[PBEsol] Pd12TeSeS2 in Imm2: volume of the unit cell = 505.5 Å³, number of formula units Z = 2, volume per atom = 15.80 Å³